Simulation summary

GGA-PBEsol predicts that yttrium scandium indium nitride (Y₃Sc₂InN₆) (space group P4/mmm) (remark: without LO-TO splitting) has a highest zone-center phonon frequency of 633 cm⁻¹. r2SCAN+U gives calcium cobalt scandium oxide (Ca₂CoScO₆) (space group P2₁/c) a formation energy of -2.6 eV per atom.